Calculations on BeInAlSe₂S₂ (No. 5) with r2SCAN (remark: doubtful) yield a directionally averaged hole effective mass (harmonic mean) of 0.606 m_e.

With HLE17, we obtain for Ga₂Al₃AsSb₄ (No. 8) (+2% axial strain along [010] at fixed cross-section) a directionally averaged hole effective mass (harmonic mean) of 0.121 m_e.

Calculations on Sr₂S₃ (No. 2) with HISS (remark: doubtful) yield a directionally averaged hole effective mass (harmonic mean) of 0.999 m_e.

With N12, we obtain for C4H3N3 (Pc) (+3% uniaxial strain along [001]) (remark: doubtful) a directionally averaged hole effective mass (harmonic mean) of 6.749 m_e.

Calculations on C₆H₆AlIO₂ (No. 2) with rVV10 (remark: doubtful) yield a directionally averaged hole effective mass (harmonic mean) of 2.423 m_e.

With r²SCAN+SOC, we obtain for Pb₃Zn₂STe₄ (No. 8) a directionally averaged hole effective mass (harmonic mean) of 0.635 m_e.

With PBEsol, we obtain for MgAlNO (No. 26) a directionally averaged hole effective mass (harmonic mean) of 1.424 m_e.

Calculations on Ca3CdO4 (Pmmm) with PBEsol (remark: doubtful) yield a directionally averaged hole effective mass (harmonic mean) of 1.032 m_e.

Calculations on MgZn₅Se₂Te₄ (No. 156) with PBEsol yield a directionally averaged hole effective mass (harmonic mean) of 0.285 m_e.

With HLE17, we obtain for Rb₂CuAuCl₂Br₄ (No. 139) a directionally averaged hole effective mass (harmonic mean) of 0.469 m_e.

Calculations on Cs2Mg2PSb (P4mm) with PBEsol yield a directionally averaged hole effective mass (harmonic mean) of 0.579 m_e, a G_Hill of 15.48 GPa, a Young's modulus (Voigt–Reuss–Hill average) of 37.19 GPa, a C11 of 54.72 GPa and a C12 of 6.59 GPa.

Calculations on HgSnSeTe (No. 186) with GLLB-SC yield a directionally averaged hole effective mass (harmonic mean) of 0.310 m_e.